Calculated properties

1. AgCd2(PO4)2 in P-1: r2SCAN meta-GGA computed band gap 0.86 eV
2. RbKSn2Sb2 in P3m1: r2SCAN+rVV10 distance to the next valence band 0.62 eV
3. kesterite Cu2ZnSnSe4, antisite copper on the zinc sublattice: r2SCAN with HSE06 band edges transition level above valence band (0/-1) 0.03 eV, transition level below conduction band (0/-1) 0.75 eV
4. InGa2Cl7 in Pna21: r2SCAN+rVV10 electrons per atom (filled shells, Cl 3p) 5.4, band centre from the valence band top (filled shells, Cl 3p) -2.51 eV
5. Mn3SBr7 in P3, trigonal: r2SCAN+U+rVV10 effective density of valence states at 300 K 3.3e+19 per cm³, distance to the next valence band of its spin 0.01 eV, distance to the valence top of the other spin 0.50 eV
6. Ba2Ag2Au3 in Cmcm: r2SCAN meta-GGA states at the Fermi level 0.26 per eV per atom
7. Sr2GeO4 in P21/c, monoclinic, oxygen vacancy, Wyck. 4e, frac. coords [0.33, 0.75, 0.31]: DD-RSH-CAM (remark: further charges may be stable) relaxation energy (hole capture at charge 0) 1.22 eV, mean phonon energy (hole capture at charge 0) 55 meV, lower bound on the Huang Rhys factor (hole capture at charge 0) 22.4, classical barrier to nonradiative capture (hole capture at charge 0) 1.43 eV, emission peak if radiative (hole capture at charge 0) 2.65 eV
8. Al0.633B0.367N in P63mc, hexagonal, random alloy: r2SCAN meta-GGA mean nearest neighbour distances (Al–N) 1.86 Å, mean nearest neighbour distances (B–N) 1.65 Å
9. Sc4MgMn in F-43m, cubic: r2SCAN meta-GGA shear modulus 22 GPa, Young's modulus 57 GPa
10. SrAlH5 in Pbcm, orthorhombic, electrons: HSE06 + spin-orbit coupling Seebeck coefficient at 900 K (doping 1e+18 per cm³) -604 μV/K, Seebeck coefficient at 900 K (doping 1e+19 per cm³) -406 μV/K, Seebeck coefficient at 900 K (doping 1e+20 per cm³) -216 μV/K, Seebeck coefficient at 900 K (doping 1e+21 per cm³) -76 μV/K
11. Ba6Si2O9S in Fm-3m, cubic: r2SCAN meta-GGA bulk modulus 72 GPa
12. C22H16CoN14S2 in P-1, triclinic: r2SCAN+rVV10 elastic constant (C44) 11.8 GPa, elastic constant (C55) 10.0 GPa, elastic constant (C66) 6.3 GPa, elastic constant (C14) -3.9 GPa, elastic constant (C15) 1.2 GPa, elastic constant (C16) 2.6 GPa